Computed values

GeH3BCl5NSi (P2_1/m, #11), at 2 gigapascals
functional: GLLB-SC
electron effective mass m*: 2.80 m_0

Li2NbO3 (C2/m, #12), (0 1 0) surface plane, 13.2-Å-thick slab
functional: HSE06
calculated minimum direct energy gap: 2.156 eV

Mg2AgAl3 (R-3m, #166)
functional: r2SCAN
imaginary part of the dielectric constant due to interband transitions at 0.5 eV: 109
imaginary part of the dielectric constant due to interband transitions at 0.75 eV: 115
imaginary part of the dielectric constant due to interband transitions at 1 eV: 64
imaginary part of the dielectric constant due to interband transitions at 1.25 eV: 40
imaginary part of the dielectric constant due to interband transitions at 1.5 eV: 28
imaginary part of the dielectric constant due to interband transitions at 2 eV: 23

CrSn2F6 (P-1, #2)
functional: r2SCAN+U+rVV10
per-atom electron population of the occupied F(2p) states: 5.6
centroid of the occupied F 2p PDOS (E_VBM = 0): -4.72 eV

V3RuRh2 (Cmmm, #65), 99Ru Mössbauer spectrum
functional: r2SCAN
Ru isomer shift δ (vs. Ru metal): 0.14 mm/s
e²qQ for Ru: 0.40 mm/s
Vzz at the Ru nucleus: 5.20 ×10²¹ V/m²
Ru quadrupolar asymmetry parameter ηQ: 0.07

Sr2YMn3O8 (P4/mmm)
functional: r2SCAN+U
remark: metallic, and in good metals electrons carry most of the heat
ratio of bulk to shear moduli (K/G): 1.83
longitudinal wave velocity: 6.78 km/s
S-wave velocity VS: 3.81 km/s
vm: 4.24 km/s
Debye temperature (ΘD): 548 K
minimum phonon thermal conductivity: 1.5 W/(m·K)

NbSi2 contact to GaP(100)
functional: r2SCAN with HSE06 band edges
remark: this method failed a lab check: a barrier's change between two contacts on one III–V crystal; this method failed a lab check: a barrier's change between two nitrides or other such compounds on Si or Ge
Ec − EF at the interface: 1.15 eV
EF − Ev at the interface: 1.09 eV

C10H10F6O (P-1, #2)
functional: r2SCAN+rVV10
mean Bader atomic volume of carbon: 7.1 Å^3
mean Bader atomic volume of hydrogen: 6.1 Å^3
mean Bader atomic volume of oxygen: 17.6 Å^3
mean Bader atomic volume of fluorine: 14.4 Å^3

YAgGe (F-43m, #216)
functional: r2SCAN
single-crystal elastic constant C11: 114 GPa
single-crystal elastic constant C12: 67.9 GPa
single-crystal elastic constant C44: 40.3 GPa

MgPdPt (P6_3/mmc, #194)
functional: r2SCAN
Pd 4d projected DOS at the Fermi level (states/eV per Pd atom): 0.39
Pt 5d projected DOS at the Fermi level (states/eV per Pt atom): 0.64

Al2SiSe (I-42d, #122)
functional: r2SCAN
mass density: 2.853 g/cc
⟨dNN⟩: 2.447 angstrom
lattice constant a: 5.703 angstrom
c: 11.53 angstrom
avg. NN distance at the Se site (4 neighbors): 2.546 angstrom

cuprosklodowskite (CuU2Si2O10(OH)2·6H2O)
functional: r2SCAN shifted to the HSE06 gap
refractive index for 589 nm light polarised at an angle of 3° to the b-axis: 1.65
refractive index (589 nm, nearly ⊥ bc plane): 1.66
refractive index n for 589 nm light polarised at 23° to the c axis: 1.72

Ba2Ag2TeSeF2 (P4mm, #99)
functional: r2SCAN
compression modulus: 49 GPa

BaCaAu2Al2 (P-3m1, #164)
functional: r2SCAN
average Ba Bader charge: 1.29 e
average Ca Bader charge: 1.37 e
average Au Bader charge: -2.23 e
average Al Bader charge: 0.89 e

BaZrxTi1−xO3 (x = 0.762) (Pm-3m, #221), random alloy
functional: r2SCAN
mixing energy: 2.7 meV atom⁻¹
mixing enthalpy interaction parameter: 0.075 eV per shared site
mass density: 6.14 g/cc
departure of the cell volume from Vegard's law (positive if larger): 0.3 %

La3Ag2Sn (Cmmm, #65), La vacancy diffusion, path: the easiest
functional: r2SCAN on a learned potential's paths
migration energy: 0.43 eV